DFT results

Sc5Ir4Si10 [P4/mbm] / r2SCAN / atomic volume 16.4 Å^3/atom
SrFe2(PO4)2 [P2_1/c] / r2SCAN+U and HSE06 / highest infrared-active longitudinal optical mode frequency 1162 cm-1
LiRuGa2 [Fm-3m] / r2SCAN / Bader partial charge averaged over Li sites 0.85 e / Bader partial charge averaged over Ru sites -1.11 e / Bader partial charge averaged over Ga sites 0.13 e
Cu2AlBS4 [I-4], Si replacing B / r2SCAN with HSE06 band edges / ZPL for capture of a valence-band hole (initial charge state -1) 2.13 eV / Franck-Condon shift dFC for capture of a hole by a center of charge -1 0.72 eV / average phonon energy ⟨ħω⟩ for hole trapping at a defect of charge -1 23 meV / Huang–Rhys factor S (lower bound, hole capture, q = -1) 31.3 / classical barrier height Eb for nonradiative h⁺ capture at q = -1 0.69 eV / luminescence band maximum for radiative capture of a hole by the defect with charge -1 1.41 eV
CaNiGaSi [R3m] / r2SCAN / ε1 at 633 nm -2.4 / imaginary part of the relative permittivity at 633 nm 11
NH4CdCl3-type RbSnI3 / r2SCAN+rVV10 / mh* along b 0.89 m_0 / c-axis hole mass mh,c 0.91 m_0 / hole effective mass along [100] 1.1 m_0
Hf4AuSb [C2/m] / r2SCAN / plasma frequency ωp 3.59 eV / rms Fermi velocity ⟨v_F²⟩^(1/2) 4.53 ×10⁵ m/s / bulk resistivity × electron mean free path 18.7 ×10⁻¹⁶ Ω m² / ωp,min 2.66 eV / maximum Drude plasma frequency 4.28 eV / ρ × λ (best axis) 13.6 ×10⁻¹⁶ Ω m²
HfO2(010) (Pbca)/AlGaN2(100) [wurtzite (11-20)] heterojunction / r2SCAN+rVV10 with HSE06 band edges / VBO (film − the substrate) -1.30 eV / CBO (film − the substrate) 0.324 eV
La2NbAsO8 [I-4m2], +1% biaxial strain in the (100) plane / PBEsol / wavenumber of the lowest-lying optical phonon at the Brillouin zone centre (negative if imaginary) 88.35 cm-1 / one-third of the trace of the high-frequency dielectric tensor 3.858 / directionally averaged long-wavelength refractive index 1.964
Ca2MnWO6 [R3], for T = 300 K / r2SCAN+U / frequency below which phonons contribute 50% of κL in 100 nm grains 69 cm-1 / frequency below which phonons contribute 90% of κL in 100 nm grains 205 cm-1
Pd2CuZn5 [I4/mmm] / r2SCAN / ε1 at 633 nm -19 / imaginary part of the relative permittivity at 633 nm 9.9
NaLiCd2Cl6 [R3] / r2SCAN / atomic volume 23.1 Å^3/atom
ZrNbCN [P2_1/m] / PBEsol / K0 283 GPa
BaUTiO6 [P2_1/c], (100) surface, Ba-terminated, with O beneath / r2SCAN / surface energy 0.59 J m⁻²
Y3InN2 [P63/mmc] / r2SCAN / plasma frequency ωp 3.88 eV / rms Fermi velocity ⟨v_F²⟩^(1/2) 5.75 ×10⁵ m/s / bulk resistivity × electron mean free path 19.6 ×10⁻¹⁶ Ω m² / ωp,min 1.08 eV / maximum Drude plasma frequency 4.69 eV / ρ × λ (best axis) 13.5 ×10⁻¹⁶ Ω m²
C14H15ClN4O [P-1] / r2SCAN+rVV10 / shortest H–N bond length 1.02 Å / shortest C–H bond length 1.08 Å / shortest C–O bond length 1.23 Å / shortest C–N bond length 1.31 Å / dNN(C–C) 1.39 Å / shortest C–Cl bond length 1.75 Å
Ge2TeSe [Pmc2_1], n-type carriers / r2SCAN + spin-orbit coupling (remark: The undoped crystal's own electrons and holes change the coefficient by 10 μV/K or more up to 10¹⁹ per cm³ at 600 K and up to 10²⁰ at 900 K, and the second set's often at heavier doping and lower temperature too. Those values, of which some even have their sign reversed, hang on the gap, and on giving electrons and holes the same relaxation time. r2SCAN usually makes a gap too narrow. HSE06 gives these bands a gap of 0.36 eV) / peak τ-scaled power factor σS²/τ at 600 K under the constraint abs(S) ≥ 100 μV K⁻¹ 29 ×10¹⁰ W/(m K² s)
matlockite-type YOCl, for T = 600 K / r2SCAN / 100 × F_cubic/F_harmonic at classical thermal displacements 18 / percentage of the inverse lifetime of heat-carrying phonons due to four-phonon collisions 19 / percentage contribution of tunneling to thermal conductivity 10
LaZn2InAl [I-4m2] / r2SCAN / small-sphere absorption in water over the 400–700 nm range 12 μm²/μm³ / small-sphere absorption in water over the 700–1350 nm range 4.8 μm²/μm³
non-crystalline silicon-carbon (90 at.% Si and 10 at.% C, 2.368 g/cc) / r2SCAN+rVV10 (remark: a learned potential made the glass) / system pressure -1.2 GPa
La(OH)Br2 [P21/m] / r2SCAN+rVV10 / me* at 11° from the ab-plane normal 1.4 m_0 / b-axis electron effective mass 1.5 m_0 / electron mass 11° off the a-axis 1.6 m_0
Y2GaAs [Cmcm] / r2SCAN / small-sphere absorption in water over the 400–700 nm range 13 μm²/μm³ / small-sphere absorption in water over the 700–1350 nm range 6.9 μm²/μm³
CoMoSe4 [P2/c] / HSE06 / formation energy from the elements -0.26 eV atom⁻¹
non-crystalline Ta0.41Zr0.35Ti0.24O2.205 / r2SCAN+rVV10 (remark: a learned potential made the glass) / mass per unit volume 6.272 g/cm^3 / E-modulus 117.144 GPa / mean cation coordination number 5.952 / average distance between bonded atoms 2.023 Å / energy of formation from the elements -3.302 eV atom⁻¹